First-principles data

CoNi2Zn in P4mm by HSE06 → magnetic moment per atom 0.88 μ_B/atom
Ba5Sb4 in Cmce, no. 64, p-type carriers by r2SCAN + SOC (remark: The undoped crystal's own electrons and holes change the coefficient by 10 μV/K or more up to 10¹⁹ per cm³ at 600 K and up to 10²⁰ at 900 K, and the second set's often at heavier doping and lower temperature too. Those values hang on the gap, and on giving electrons and holes the same relaxation time. r2SCAN usually makes a gap too narrow. HSE06 gives these bands a gap of 0.69 eV) → Seebeck coefficient α for a doping density of 1e+18/cm³ at 900 K 69 uV/K, Seebeck coefficient α for a doping density of 1e+19/cm³ at 900 K 114 uV/K, Seebeck coefficient α for a doping density of 1e+20/cm³ at 900 K 193 uV/K, Seebeck coefficient α for a doping density of 1e+21/cm³ at 900 K 43 uV/K